Computed values

Compound & Space group & Method & Result \\
\hline
RbNbS3 & P63mc & r2SCAN+rVV10 & unit-cell volume (10 atoms) 259.2 Å³ \\
Fe2Zn & P-3m1 & r2SCAN & conventional cell volume 36.21 Å³; number of formula units Z 1 \\